Simulation summary

Sc₂Rh₄Cu₂B in I4/mmm / r2SCAN+SOC / unit cell volume: 244.8 Å³ / number of atoms in the cell: 18 / volume per atom: 13.60 Å³
MgAl2S4 in P-42m / HSE12 / cell volume V: 151.8 Å³ / number of formula units Z: 1
thortveitite-type Zn₂P₂O₇ / PET-OMat-S (machine-learned potential) / unit cell volume: 246.4 Å³ / number of formula units Z: 2 / volume per atom: 11.20 Å³
Sc₄Pt₃Al₁₆ in P4/mmm / DFT-r2SCAN / unit cell volume (23 atoms): 397.9 Å³ / volume per atom: 17.30 Å³
ordered Hf₀.₅Ti₀.₅GeSi in C2 / DFT-PBEsol / cell volume V: 188.1 Å³ / number of atoms in the cell: 12
TaPd8 in I4/mmm / DFT-r2SCAN / unit-cell volume (Z = 2): 270.5 Å³ / volume per atom: 15.03 Å³
NaVF₅ in Pnma / PBE+U / unit-cell volume: 420.8 Å³ / number of atoms in the cell: 28
ordered VW₀.₅Mo₀.₅ in Fm3̄m / DFT-r2SCAN / volume of the unit cell (16 atoms): 229.5 Å³
MoTaNbC₃ in P3̄m1 / r2SCAN+rVV10 / unit cell volume (Z = 2): 130.2 Å³
ZrTaW₂N₄ in R3̄m / DFT-PBEsol / cell volume (hexagonal axes): 252.8 Å³ / number of formula units Z: 3
alpha-Al / vdW-DF-C09 / conventional cell volume (4 atoms): 65.53 Å³
Tl2Ba3SrCu2HgO10 in I4mm / r2SCAN+U / unit-cell volume (38 atoms): 631.6 Å³
SrZn₃ in P6₃/mmc / DFT-PBE / unit cell volume: 187.5 Å³ / number of formula units Z: 2 / volume per atom: 23.44 Å³
rutile NbO₂ / SevenNet-l3i5 (machine-learned potential) / unit cell volume (6 atoms): 73.41 Å³ / volume per atom: 12.23 Å³
Co₄Nb₂O₉ in P3̄c1 / r2SCAN+rVV10 / volume of the unit cell: 319.5 Å³ / number of atoms in the cell: 30
Ga₂S₃ in R3̄c / DFT-PBE / unit cell volume (hexagonal axes): 561.7 Å³ / number of atoms in the cell: 30
ZrVC₂ in R3̄m / DFT (LDA) / unit cell volume (hexagonal axes): 125.9 Å³ / number of formula units Z: 3
LuGaO₃ in R3̄c / DFT-PBEsol / cell volume V (hexagonal axes): 322.4 Å³ / number of atoms in the cell: 30 / volume per atom: 10.75 Å³
ScWO₄ in C2/m / r2SCANh / volume of the conventional unit cell (Z = 4): 319.9 Å³ / volume per atom: 13.33 Å³
LaHCl₂ in Cmcm / SevenNet-0+D3(BJ) (machine-learned potential) (remark: doubtful: it relaxed to a cell whose proportions differ from the given one's by over 8%) / conventional cell volume: 336.6 Å³ / number of atoms in the cell: 16
FeCoNi₂ in P4/mmm / DFT-PBEsol / unit cell volume: 42.37 Å³ / number of formula units Z: 1
Cd₂Bi in P6₃/mmc / MACE-MPA-0 (machine-learned potential) / unit cell volume: 162.6 Å³ / number of atoms in the cell: 6 / volume per atom: 27.09 Å³
Nb3Mo2 in Fmmm / DFT-PBEsol / unit-cell volume (Z = 4): 330.5 Å³
Cd₂Si₃Se₄S₄ in P4̄ / DFT-r2SCAN / unit-cell volume (Z = 1): 326.2 Å³